{"compound": "InGeIrO6", "space_group": "P-31c", "system": "absolute temperature 300 K", "method": "r²SCAN", "median mean free path of heat carriers [nm]": 65, "median group velocity of heat-carrying phonons [km s⁻¹]": 2.9, "median relaxation time τ of the heat carriers [ps]": 21}
{"compound": "K2PaNpTe4", "space_group": "P2/m", "method": "r2SCAN+rVV10", "Pa atomic magnetic moment μ(Pa) [μ_B]": 1.46, "Np atomic magnetic moment μ(Np) [μ_B]": 3.92}
{"compound": "Ag4AuZn10", "space_group": "C2/m", "method": "r²SCAN", "R(450 nm) [%]": 70, "R(550 nm) [%]": 71, "R(633 nm) [%]": 82, "R(650 nm) [%]": 84}
{"compound": "GaAlF6(11-20) surface", "space_group": "R-3", "system": "terminated by half a layer of F, with half a layer of F and F beneath, from the bulk band edges", "method": "HSE", "CBM depth below vacuum [eV]": 4.81}